- Cd₆Zn₄Se₂TeS₇ (Pm): r2SCAN (remark: doubtful: it includes the strain energy of another functional's geometry) formation energy -0.77 eV/atom
- BaCu₃Ga₅ (Imm2): r2SCAN formation energy -0.17 eV/atom
- Pb2In2STe4 (R3m): r2SCAN (remark: doubtful: it includes the strain energy of another functional's geometry) formation energy -0.42 eV/atom
- RuGa₂Al₆ (P6̄2m): MACE-MPA-0 (machine-learned potential) formation energy -0.22 eV/atom
- Au₃In₂Sb₂ (C2/m): r2SCAN formation energy -0.17 eV/atom
- Zr₂TiGa (P4/mmm): SevenNet-l3i5 (machine-learned potential) formation energy -0.32 eV/atom
- IrRhCdGa (F4̄3m): PBEsol formation energy -0.21 eV/atom
- LiBiO₂ (P6₃/mmc): PBEsol formation energy -1.37 eV/atom
- Ta₆CrGa₂ (P6̄2m): r2SCAN formation energy -0.11 eV/atom
- AgAlCl₄ (I4̄): r2SCAN formation energy -1.41 eV/atom
- AuIn3P2Te2 (P-4m2): HSE06 formation energy -0.30 eV/atom
- SnSiTe₂ (Cm): r2SCAN formation energy 0.03 eV/atom